Calculated properties

Compound, Symmetry, Case, Functional, Remark, Result
infinite-layer LaNiO2, -, -, hybrid DFT (HSE06), -, density of electronic states g(E) within roughly 0.2 eV on either side of the Fermi level 0.061 states/eV per atom; spin polarisation near the Fermi level 71.94 %; highest spin moment of any atom 1.023 Bohr magnetons
Ag3Sn, P6_3/mmc, -, hybrid DFT (HSE06), -, density of electronic states g(E) within roughly 0.2 eV on either side of the Fermi level 0.221 states/eV per atom
MgTaCo4Ga2, P4/mmm, -, DFT (r2SCAN), -, density of electronic states g(E) within roughly 0.2 eV on either side of the Fermi level 0.492 states/eV per atom; spin polarisation near the Fermi level 46.95 %; highest spin moment of any atom 0.556 Bohr magnetons
NbCoCu4, F-43m, "+3% biaxial strain in the (001) plane, other dimensions held", hybrid DFT (HSE06), "doubtful: the average over energy may be far from the value at the Fermi level itself, and can even change the other way", density of electronic states g(E) within roughly 0.2 eV on either side of the Fermi level 0.154 states/eV per atom